First-principles data

orthorhombic Sc3SeS2 (Cmcm, no. 63) was studied in SevenNet-l3i5 (machine-learned potential), where its formation energy equals -1.8 eV per atom. MgY3N (Pm-3m) (+1.5% biaxial strain in the (001) plane) was studied in optB86b-vdW (remark: doubtful: the average over energy may be far from the value at the Fermi level itself, and can even change the other way), where its density of states within about 0.2 eV of the Fermi level equals 1.027 states/eV per atom. hafnium silicon aluminum oxynitride glass (Hf0.67Si0.28Al0.05O0.79N0.79) was studied in r2SCAN+rVV10 (remark: a learned potential made the glass), where its Cahill-Pohl minimum thermal conductivity at 300 K equals 0.98 W/(m K), its Cahill-Pohl minimum thermal conductivity at high temperature equals 1.1 W/(m K), its longitudinal speed of sound equals 5.19 km/s and its transverse speed of sound equals 2.81 km/s. Within r2SCAN, cubic CuFe4Hf (F-43m, no. 216) is found to have a unscreened plasma energy of free electrons of 3.56 eV, a lowest plasmon of 10.68 eV, a plasmonic quality −ε1/ε2 at 633 nm of 0.22, a sunlight absorbed by an opaque piece of 37 %, a daylight through a 10 nm film of 21 % and a mean interband ε2 from 800 to 2500 nm of 58. Within r2SCAN+U, tetragonal Cu3AgK4F12 (I4/mmm, no. 139) is found to have a nearest neighbours (Cu–F) of 1.86 Å, a nearest neighbours (Ag–F) of 2.04 Å and a nearest neighbours (K–F) of 2.91 Å. Within AM05, monoclinic BaSi4O9 (C2, no. 5) (using the PbSi4O9 cell parameters) is found to have a computed smallest direct gap of 4.895 eV. Within r2SCAN shifted to the HSE06 gap + spin-orbit coupling, rhombohedral Bi2AcYO6 (R3, no. 146) is found to have a refractive index at 589 nm (across c) of 2.35 and a refractive index at 589 nm (along c) of 2.30. Conduction-band electrons in baddeleyite-type NbON (P2_1/c, no. 14) was studied in r2SCAN + spin-orbit coupling, where its highest power factor over relaxation time (300 K) equals 16 ×10¹⁰ W/(m K² s), its highest power factor over relaxation time (600 K) equals 38 ×10¹⁰ W/(m K² s) and its highest power factor over relaxation time (900 K) equals 51 ×10¹⁰ W/(m K² s). Within r2SCAN, tetragonal NiTa4P (P4/mcc, no. 124) is found to have a formation energy of -0.5 eV per atom. Within r2SCAN with HSE06 band edges, a substitutional Ge impurity at the B site (GeB) in β-YB3H12 (Δμ from equilibrium with the host's decomposition products) is found to have a formation energy with Fermi level at valence band top (charge +1) of -1.10 eV, a formation energy with Fermi level at valence band top (charge 0) of 3.60 eV and a formation energy with Fermi level at valence band top (charge -1) of 8.30 eV. Within r2SCAN, rhombohedral Fe3VHf2 (R-3m, no. 166) is found to have a magnetic moment of 0.7 μB per atom. Within r2SCAN, AuGeSi (Amm2) is found to have a plasma frequency of 4.35 eV, a rms Fermi velocity of 9.79 ×10⁵ m/s, a resistivity times mean free path of 26.5 ×10⁻¹⁶ Ω m², a lowest plasma frequency of 1.97 eV, a highest plasma frequency of 6.14 eV and a resistivity times mean free path along best axis of 14.3 ×10⁻¹⁶ Ω m².